First-principles data

Within r2SCAN meta-GGA, Sc2Zr4In3 (#12) is found to have a net moment per formula unit of 0.00 μB. MnCo5Ni2 (#139) was studied in r²SCAN+rVV10 (remark: another spin order may be lower), where its magnetic moment per formula unit equals 14.04 μB. Within r2SCAN meta-GGA, ThMn12-type YFe12 (#139) is found to have a magnetic moment per formula unit of 30.42 μB. Within r2SCAN meta-GGA, CuAu-type InGaP2 is found to have a magnetic moment of 0.00 μB/formula unit. Within r2SCAN meta-GGA, Pb3Pa2O8 (#139) is found to have a magnetic moment per formula unit of 0.00 μB. Within r²SCAN+D4, HfZr2Ir3Sb3 (#44) is found to have a magnetic moment of 0.00 μB/formula unit. Within HSE06 hybrid DFT, NaRuPb2O6 (#14) (remark: another spin order may be lower) is found to have a total spin moment of 1.30 μB per formula unit. K4Pt3Bi2 (#189) was studied in r2SCAN meta-GGA, where its total magnetic moment per formula unit equals 0.00 μB.